First-principles data

[DFT-r2SCAN] HfO6SbY [P-31c]: averaged Y self-IFC = 176 N/m, averaged Hf self-IFC = 377 N/m, averaged Sb self-IFC = 599 N/m, averaged O self-IFC = 215 N/m